Calculated properties

r²SCAN+U run on BaYFe2O5 [Pmma] finished: formation energy = -2.61 eV per atom
r²SCAN+rVV10 run on Li2Mg [C2/m] finished: formation energy = -0.03 eV per atom